DFT results

compound & symmetry & case & method & remark & result \\
\hline
ZnGa$_{2}$GeN$_{4}$ & I-42m & - & DFT (r2SCAN) & - & volumetric mass density 6.075 g cm⁻³; mean nearest-neighbor separation 1.909 Å; unit-cell parameter a 4.531 Å; lattice parameter c 8.880 Å; average distance from the Ga site to its 4 nearest neighbors 1.951 Å \\
HgAlSiSb$_{3}$ & C222$_{1}$ & - & r2SCAN+rVV10 & - & volumetric mass density 5.82 g cm⁻³; energy relative to competing phases 93 meV atom⁻¹; cohesive energy 2.93 eV/atom \\
La$_{2}$Pd$_{4}$PtSn$_{3}$ & P-4m2 & - & DFT (r2SCAN) & - & volumetric mass density 9.50 g cm⁻³ \\
FeRuIrSi & F-43m & - & DFT (r2SCAN) & - & volumetric mass density 12.1 g cm⁻³ \\
amorphous SiAlYO$_{x}$N$_{y}$ (Si:Al:Y = 50:26:24, O:N = 69:31) & - & - & a learned potential & - & specific mass 3.454 g cm⁻³; atomic density 79.641 atoms/nm³; mean coordination number (CN) of cations 4.673 \\
amorphous Zn$_{0.66}$Ga$_{0.17}$Ge$_{0.17}$O$_{1.255}$ & - & - & r2SCAN+rVV10 & a learned potential made the glass & specific mass 5.33 g cm⁻³ \\
Na$_{6}$MgO$_{4}$ & P6$_{3}$mc & - & DFT (r2SCAN) & - & volumetric mass density 2.62 g cm⁻³; energy relative to competing phases 13 meV atom⁻¹; cohesive energy 3.41 eV/atom \\
Pd$_{3}$Te$_{2}$Se$_{6}$ & R-3 & - & DFT (r2SCAN) & - & volumetric mass density 6.75 g cm⁻³; energy relative to competing phases 64 meV atom⁻¹; cohesive energy 3.12 eV/atom; Fermi-level density of states 0.57 per eV per atom \\
Mg$_{3}$ZrO$_{5}$ & P2$_{1}$/c & - & DFT (r2SCAN) & - & volumetric mass density 4.24 g cm⁻³; energy relative to competing phases 40 meV atom⁻¹; cohesive energy 5.97 eV/atom \\
amorphous Si$_{0.52}$B$_{0.34}$Mg$_{0.14}$O$_{1.69}$ & - & - & r2SCAN+rVV10 & a learned potential made the glass & gravimetric density 2.287 g cm⁻³; Young's modulus of elasticity 55.050 GPa; cation coordination number (mean) 3.740; mean nearest-neighbour bond distance 1.620 Å; formation energy per atom (E$_{form}$) -2.810 eV/atom \\
YSn$_{3}$Sb$_{4}$ & Pm-3m & - & DFT (r2SCAN) & - & volumetric mass density 6.503 g cm⁻³; mean nearest-neighbor separation 3.099 Å; unit-cell parameter a 6.197 Å; mean interatomic distance between tin and its 6 nearest neighbouring atoms 3.099 Å; mean interatomic distance between yttrium and its 6 nearest neighbouring atoms 3.099 Å \\
Ti$_{8}$Si & I4/mmm & - & DFT (r2SCAN) & - & volumetric mass density 4.61 g cm⁻³; energy relative to competing phases 78 meV atom⁻¹; cohesive energy 4.84 eV/atom; Fermi-level density of states 1.28 per eV per atom \\
amorphous Ge$_{0.32}$Sb$_{0.34}$Te$_{0.34}$ & - & - & r2SCAN+rVV10 & a learned potential made the glass & specific mass 5.73 g cm⁻³ \\
IrZn$_{2}$Sb & Pmn2$_{1}$ & - & r2SCAN+rVV10 & - & volumetric mass density 10.67 g cm⁻³; energy relative to competing phases 54 meV atom⁻¹; cohesive energy 3.70 eV/atom; Fermi-level density of states 0.22 per eV per atom \\
amorphous Hf$_{0.75}$Sr$_{0.25}$O$_{1.75}$ & - & - & r2SCAN+rVV10 & a learned potential made the glass & gravimetric density 8.152 g cm⁻³; Young's modulus of elasticity 119 GPa; cation coordination number (mean) 6.44; mean nearest-neighbour bond distance 2.241 Å; formation energy per atom (E$_{form}$) -3.66 eV/atom \\
FeSnSe$_{3}$ & Cccm & - & r2SCAN+rVV10 & - & volumetric mass density 5.49 g cm⁻³; energy relative to competing phases 87 meV atom⁻¹; cohesive energy 3.64 eV/atom; Fermi-level density of states 0.23 per eV per atom \\
NbCo$_{6}$Al$_{5}$ & Cmmm & - & DFT (r2SCAN) & - & volumetric mass density 6.69 g cm⁻³; energy relative to competing phases 39 meV atom⁻¹; cohesive energy 4.87 eV/atom; Fermi-level density of states 0.34 per eV per atom \\
TaCd7Zn8Sn16Sb32 & P-4 & - & r2SCAN+rVV10 & - & volumetric mass density 5.78 g cm⁻³; energy relative to competing phases 53 meV atom⁻¹; cohesive energy 2.77 eV/atom; Fermi-level density of states 0.16 per eV per atom \\
HfBeSi & P6$_{3}$/mmc & - & DFT (r2SCAN) & - & volumetric mass density 8.52 g cm⁻³; energy relative to competing phases -89 meV atom⁻¹; cohesive energy 5.63 eV/atom; Fermi-level density of states 0.12 per eV per atom \\
Co$_{2}$ScAl$_{3}$O$_{8}$ & P4$_{3}$32 & - & r2SCAN+U & - & volumetric mass density 4.38 g cm⁻³; energy relative to competing phases 23 meV atom⁻¹ \\
W0.75Cr0.25Te2 & P63/mmc & random alloy & r2SCAN+rVV10 & - & volumetric mass density 8.69 g cm⁻³ \\
Cs$_{2}$KRbAu$_{2}$P$_{2}$ & Pm & - & DFT (r2SCAN) & - & volumetric mass density 5.356 g cm⁻³; mean nearest-neighbor separation 2.955 Å; unit-cell parameter a 6.419 Å; lattice parameter b 6.559 Å; lattice parameter c 6.566 Å; β angle of the conventional unit cell 108.3 deg \\
AgGa$_{3}$As$_{2}$Se$_{2}$ & P-4m2 & - & DFT (r2SCAN) & - & volumetric mass density 5.44 g cm⁻³; energy relative to competing phases 16 meV atom⁻¹; cohesive energy 3.25 eV/atom \\
Na2HfGeO5 & P21/c & - & r2SCAN+rVV10 & - & volumetric mass density 5.39 g cm⁻³; energy relative to competing phases 2 meV atom⁻¹; cohesive energy 5.63 eV/atom \\
La$_{2}$BiV$_{3}$O$_{12}$ & P-1 & - & DFT (r2SCAN) & - & volumetric mass density 5.81 g cm⁻³; cohesive energy 6.12 eV/atom \\
BaCr$_{2}$SnS$_{5}$ & C2/m & - & DFT (r2SCAN) & - & volumetric mass density 3.97 g cm⁻³; energy relative to competing phases 105 meV atom⁻¹; cohesive energy 4.17 eV/atom \\
Ba$_{3}$La$_{2}$MoO$_{9}$ & P-3m1 & - & DFT (r2SCAN) & - & volumetric mass density 5.96 g cm⁻³ \\
amorphous Nb$_{0.57}$Pb$_{0.22}$Ba$_{0.21}$O$_{1.855}$ & - & - & r2SCAN+rVV10 & a learned potential made the glass & gravimetric density 5.511 g cm⁻³; Young's modulus of elasticity 44.397 GPa; cation coordination number (mean) 5.981; mean nearest-neighbour bond distance 2.295 Å; formation energy per atom (E$_{form}$) -2.764 eV/atom \\
Mn$_{2}$Sc$_{2}$Se$_{5}$ & Cm & - & r2SCAN+rVV10 & - & volumetric mass density 5.00 g cm⁻³; energy relative to competing phases 22 meV atom⁻¹; cohesive energy 4.70 eV/atom \\
La$_{3}$AlC & Pm-3m & - & r2SCAN+rVV10 & - & volumetric mass density 5.39 g cm⁻³; energy relative to competing phases 40 meV atom⁻¹; cohesive energy 5.11 eV/atom; Fermi-level density of states 0.62 per eV per atom \\
amorphous Ge$_{0.16}$Te$_{0.84}$ & - & - & r2SCAN+rVV10 & a learned potential made the glass & gravimetric density 5.526 g cm⁻³; Young's modulus of elasticity 19.058 GPa; mean coordination 2.470; mean nearest-neighbour bond distance 2.741 Å; formation energy per atom (E$_{form}$) 0.091 eV/atom \\
amorphous Si$_{0.4}$La$_{0.37}$Al$_{0.23}$O$_{1.7}$ & - & - & r2SCAN+rVV10 & a learned potential made the glass & gravimetric density 4.253 g cm⁻³; Young's modulus of elasticity 84.712 GPa; cation coordination number (mean) 5.295; mean nearest-neighbour bond distance 2.113 Å; formation energy per atom (E$_{form}$) -3.358 eV/atom \\